Simulation summary

monoclinic Cs3Sb2(NO3)3F6 [No. 15], (100) facet, O-terminated, with O and CsNF beneath, from the bulk band edges / r2SCAN / surface ionization potential: 6.44 eV